Computed values

| Formula | Symmetry | Functional | Worst-axis ρ_0λ [×10⁻¹⁶ Ω m²] |
|---|---|---|---|
| Fe₃Ru | Pmmn, No. 59 | r2SCAN | 32.2 |
| Hf4ZnC2S | P-6m2 | r2SCAN | 57.2 |
| La4Cu3Bi8 | P-4m2 | r²SCAN+rVV10 | 166 |